Simulation summary

| formula | space group | theory | result |
|---|---|---|---|
| AuPtPdTi | No. 119 | r2SCAN meta-GGA | unit cell volume (Z = 2) 123.9 Å³ |
| Pb2Sc | No. 11 | r2SCAN meta-GGA | unit cell volume 156.7 Å³; number of atoms in the cell 6 |
| Al4Pt3Pd3Ca2 | No. 65 | SevenNet-0 (machine-learned potential) | unit cell volume (24 atoms) 432.6 Å³; volume per atom 18.03 Å³ |
| Na3AuSe2 | R-3c | MS-B86bl | unit cell volume (hexagonal axes) 981.7 Å³; number of atoms in the cell 36; volume per atom 27.27 Å³ |
| SnCsF3 | No. 62 | r2SCAN meta-GGA | unit cell volume 447.4 Å³; number of atoms in the cell 20 |
| La2CaTe4 | No. 122 | PET-MAD-S 1.6 (machine-learned potential) | unit cell volume 916.3 Å³; number of formula units Z 4; volume per atom 32.73 Å³ |
| Ni2MnHf8 | No. 12 | r2SCAN meta-GGA | unit cell volume 415.8 Å³; number of atoms in the cell 22 |
| PtRh2Cd6 | No. 164 | MACE-MPA-0 (machine-learned potential) | unit cell volume 166.0 Å³; number of formula units Z 1 |
| IrMo3 | No. 156 | MACE-MPA-0 (machine-learned potential) | unit cell volume (Z = 3) 185.0 Å³ |
| CdZnSn2O6 | R3 | DFT (PBEsol) | unit cell volume (hexagonal axes) 362.8 Å³; number of formula units Z 3 |
| InAl3 | No. 139 | DFT-LDA | unit cell volume 144.1 Å³; number of formula units Z 2 |
| In5Y4Ba | No. 123 | r2SCAN meta-GGA | unit cell volume (10 atoms) 285.8 Å³ |
| cubic LaH2 | - | DFT (PBEsol) | unit cell volume 175.2 Å³; number of formula units Z 4 |
| Al6MgCs4F24 | No. 166 | r²SCAN+rVV10 | unit cell volume (hexagonal axes) 1504 Å³; number of atoms in the cell 105 |
| K2TeBrF6 | No. 225 | SevenNet-0 (machine-learned potential) | unit cell volume (Z = 4) 948.2 Å³; volume per atom 23.70 Å³ |
| W2TaTi | No. 123 | MS2 | unit cell volume (Z = 1) 64.05 Å³ |